DFT results

compound; space group; method; remark; result
F5Li2Mn; No. 15; CHGNet 0.3.0 (machine-learned potential); not the ground state; unit-cell volume (32 atoms) 357.7 Å³
Co2FeNi; No. 187; PET-OMat-S (machine-learned potential); -; "unit-cell volume 43.12 Å³; number of formula units Z 1"
Fe4ScTi; No. 216; PET-OMat-S (machine-learned potential); -; unit-cell volume (Z = 4) 326.0 Å³
MgNi2Sb2Zr; No. 122; r²SCAN; -; "unit-cell volume 449.0 Å³; number of atoms in the cell 24"
IrSSb; No. 29; rev-vdW-DF2; -; "unit-cell volume 225.1 Å³; number of formula units Z 4; volume per atom 18.76 Å³"
Ca2F8PbSn; No. 99; SevenNet-0+D3(BJ) (machine-learned potential); -; "unit-cell volume 184.2 Å³; number of atoms in the cell 12; volume per atom 15.35 Å³"
In3P2Sb; No. 44; PBE+D3(BJ); -; "unit-cell volume 343.9 Å³; number of atoms in the cell 12"
AsISr2; No. 166; PET-OMAD-S (machine-learned potential); -; "unit-cell volume (hexagonal axes, 12 atoms) 415.7 Å³; volume per atom 34.64 Å³"
GeMg2O6Sn; No. 146; SevenNet-l3i5+D3(BJ) (machine-learned potential); -; "unit-cell volume (hexagonal axes) 315.6 Å³; number of formula units Z 3"
WNiGa; P-62m; r²SCAN; -; unit-cell volume (9 atoms) 120.1 Å³
AlGeLaN2O2; No. 156; GGA-PBEsol; -; "unit-cell volume 100.9 Å³; number of formula units Z 1"
Ge2Pd6Si; No. 189; GGA-PBEsol; -; "unit-cell volume 129.6 Å³; number of formula units Z 1"
IrNiO6Sr3; No. 167; GGA-PBEsol; -; "unit-cell volume (hexagonal axes, Z = 6) 872.8 Å³; volume per atom 13.22 Å³"
CoMn3Sb5; No. 12; r²SCAN+rVV10; -; "unit-cell volume 745.2 Å³; number of formula units Z 4"
TlRbNiF4; I4mm; GGA-PBEsol; -; unit-cell volume (14 atoms) 226.3 Å³
AuPt; No. 221; GGA-PBE; -; "unit-cell volume 33.53 Å³; number of atoms in the cell 2"
AlCuScZn; No. 216; r²SCAN; -; "unit-cell volume 243.9 Å³; number of atoms in the cell 16"
CdGe2Mg3; No. 224; r²SCAN; -; "unit-cell volume 262.2 Å³; number of atoms in the cell 12"
BaGe2Se4Sr; No. 10; PET-MAD-S 1.6 (machine-learned potential); -; "unit-cell volume 224.8 Å³; number of atoms in the cell 8"
barium hexafluoroantimonate (BaSb2F12); No. 2; r²SCAN+rVV10; -; "unit-cell volume 207.9 Å³; number of formula units Z 1; volume per atom 13.86 Å³"
AsBaPZn2; No. 99; r²SCAN; -; "unit-cell volume 129.4 Å³; number of atoms in the cell 5"
HgPb2Sn2Te5; No. 99; GGA-PBEsol; -; "unit-cell volume 302.5 Å³; number of formula units Z 1; volume per atom 30.25 Å³"
Co4Hf6MoW; No. 139; BEEF-vdW; -; "unit-cell volume 400.4 Å³; number of formula units Z 2; volume per atom 16.68 Å³"
AlGaP2; No. 115; PBEsol+D3(BJ); -; "unit-cell volume 80.38 Å³; number of atoms in the cell 4; volume per atom 20.09 Å³"
SSeV; No. 160; r²SCAN; -; "unit-cell volume (hexagonal axes) 706.0 Å³; number of formula units Z 12"
Rb2SnBr4; Cmce; r²SCAN+rVV10; -; "unit-cell volume (Z = 4) 1096 Å³; volume per atom 39.16 Å³"
Cl6Ge2Zn; No. 162; r²SCAN; -; "unit-cell volume 230.3 Å³; number of atoms in the cell 9"
TaWAs2; Imm2; BEEF-vdW; -; "unit-cell volume 272.9 Å³; number of formula units Z 4"
SmZnAsO; R-3m; HSE; -; "unit-cell volume (hexagonal axes, 24 atoms) 438.7 Å³; volume per atom 18.28 Å³"
AuCdRbS2; No. 54; r²SCAN+rVV10; -; unit-cell volume (20 atoms) 532.4 Å³
Al6AsP2Sb3; No. 8; PET-OMAD-S (machine-learned potential); -; "unit-cell volume 598.4 Å³; number of atoms in the cell 24"
LuScN2; Cmmm; HSE; -; "unit-cell volume 297.8 Å³; number of formula units Z 6; volume per atom 12.41 Å³"